CaGeO3 in R-3 by r2SCAN+rVV10 → unit cell volume (hexagonal axes, Z = 6) 344.4 Å³, volume per atom 11.48 Å³
KO in Cmce by MACE-MPA-0+D3(BJ) (machine-learned potential) → unit cell volume 306.5 Å³, number of atoms in the cell 16, volume per atom 19.15 Å³
Mn8Ca3NaSi8 in P4/mmm by r2SCAN meta-GGA → unit-cell volume 351.8 Å³, number of atoms in the cell 20, volume per atom 17.59 Å³
Cu2AlRh in Pmm2 by HSE06 hybrid DFT → unit-cell volume (8 atoms) 104.3 Å³, volume per atom 13.04 Å³